At the PET-OMat-S (machine-learned potential) level, Co3PtGeSi3 (R3, rhombohedral) shows a volume of the conventional unit cell (hexagonal axes) of 292.9 Å³, a number of atoms in the cell of 24 and a volume per atom of 12.21 Å³. At the PET-OMAD-S (machine-learned potential) level, ZnS (P6_3mc, hexagonal) shows a cell volume (32 atoms) of 615.0 Å³.